{"compound": "RhNi₃La₄", "space_group": "Pmm2", "method": "r²SCAN", "volume of the conventional unit cell (8 atoms) [Å³]": 183.8, "volume per atom [Å³]": 22.97}
{"compound": "SnRb₄O₄", "space_group": "P-1", "method": "r²SCANh", "cell volume (Z = 2) [Å³]": 403.7}
{"compound": "rock-salt YN", "space_group": "Fm-3m", "method": "WC", "cell volume [Å³]": 114.8, "number of atoms in the cell": 8}
{"compound": "beta-tin(II) sulfide", "method": "rev-vdW-DF2", "unit cell volume (Z = 4) [Å³]": 192.9}